First-principles data

When CaCu5As3 (calcium copper arsenide) (space group #63) is calculated with r2SCAN+rVV10, the total spin moment per formula unit is 0.00 μB.
We ran DFT (PBE) on YIrGe (yttrium iridium germanide) (space group #194) and found that its net magnetic moment is 0.00 μB per formula unit.
We ran r2SCAN meta-GGA on the Ni-Pd-Pt compound Ni2Pd3Pt5 (space group #123) and found that its magnetic moment is 4.97 μB/formula unit.
When Th2HfTe6 (thorium hafnium telluride) (space group #148) is calculated with r2SCAN+D4, the magnetic moment is 0.00 μB per formula unit.